Calculated properties

* TaRu₅Si₄, thin film exposing the (101) face, about 9 Å thick (on the ordered crystal's own axes), with Co for the outermost Ru: PBEsol net magnetization 0.03 μB per atom
* triclinic C₂₅H₃₀Cl₂FeN₆O₈ (P1, triclinic): r²SCAN+rVV10 cell volume per atom 9.6 Å^3/atom
* (110) cubic ordered In₀.₈₇₅Al₀.₁₂₅As surface (F4̄3m, cubic), As termination above In₄As₂, from the bulk band edges: HSE06 surface ionisation energy 5.26 eV
* trigonal CsPbErCl₆ (P312, trigonal): HSE06 (remark: 4f levels left out) theoretical bandgap energy 5.54 eV
* monoclinic Ag₈GaAl₂ (C2/m, monoclinic): r2SCAN real part of the relative permittivity at 633 nm -14, imaginary part of the dielectric function at 633 nm 11
* tetragonal Y₂RhCu (P4/mmm, tetragonal): r2SCAN maximum ρλ over the transport axes 10.3 ×10⁻¹⁶ Ω m²
* Li2SO4·H2O (P21): revPBE static εr 5.5; vs observed: static permittivity 5.6 (298 K, epsilon11 component)
* (010) monoclinic SrTaF₇ surface (P2₁/m, monoclinic), F termination above F and SrTaF₃: r2SCAN surface energy σ 0.31 J/m2
* (112̄2) hexagonal HfBe₂ surface (P6/mmm, hexagonal): r2SCAN surface energy σ 2.33 J/m2
* tetragonal ZrTiPt₂Si₂ (P4̄m2, tetragonal), -2.4% biaxial strain in the (100) plane: r2SCAN lowest Γ-point phonon frequency excluding acoustic modes (imaginary reported as negative) 103.7 cm-1
* Sc5Sn3 on InGaP2(110): r2SCAN energy per unit interface area -1.10 J/m2
* trigonal TiMo₂Se₆ (P3m1, trigonal): LDA N(E) within ~0.4 eV of EF 0.225 states/eV per atom